Calculated properties

* Rb3LaPm2Te6 (space group C2/m): r2SCAN+rVV10 m*_h,b 0.45 m0, hole effective mass along a 0.45 m0, m_h* (⊥ ab plane) 2.5 m0
* CrUF6 (space group C2/m): r2SCAN+U effective hole mass along a direction tilted 6° from the normal to the b–c plane 2.1 m0, m*_h,b 23 m0, valence-band hole effective mass at an angle of 6° to c 28 m0
* Nb2FePtSn2 (space group I-42d): r²SCAN hole effective mass in the ab plane 0.99 m0, c-axis hole effective mass 33 m0
* BaSnOTe (space group Pnma): r2SCAN+rVV10 m*_h,b 0.25 m0, hole effective mass along a 0.80 m0, c-axis hole effective mass 8.9 m0
* PbCrReO6 (space group P312): r2SCAN+U hole effective mass in the ab plane 0.73 m0, c-axis hole effective mass 0.57 m0
* RbAgPaTe3 (space group P21/m): r2SCAN+rVV10 m*_h (∥ [101]) 36 m0
* Cs3EuF7 (space group Cm): r²SCAN m_h* (⊥ ab plane) 5.1 m0, m*_h,b 42 m0
* LaCrO4(OH) (space group P21/c): r²SCAN m_h* at 2° from [10−1] 1.5 m0, m_h* at 23° from [101] 4.7 m0
* erbium(III) sulfide (Er2S3) (space group Pnma): r²SCAN c-axis hole effective mass 0.43 m0, hole effective mass along a 0.86 m0, m*_h,b 1.8 m0
* LiPbSb (space group P4/nmm): r2SCAN+rVV10 hole effective mass in the ab plane 0.11 m0, c-axis hole effective mass 1.1 m0
* Al2SnSe4 (space group Cccm): r2SCAN+rVV10 c-axis hole effective mass 0.32 m0, m*_h,b 0.56 m0, hole effective mass along a 2.7 m0
* CaY2O4 (space group Cmcm): r²SCAN c-axis hole effective mass 0.73 m0, m*_h,b 8.6 m0, hole effective mass along a 11 m0
* Cd2PCl2 (space group P21/c): r²SCAN c-axis hole effective mass 0.37 m0, m*_h,b 0.41 m0, hole effective mass perpendicular to the bc plane 23 m0
* LaMnN3 (space group C2/m): r²SCAN m*_h,b 1.6 m0, hole effective mass at 17° from the normal to the ab plane 5.0 m0, hole mass 17° off the a-axis 37 m0
* BaGdCuO2(BO3) (space group P4bm): r²SCAN hole effective mass in the ab plane 0.39 m0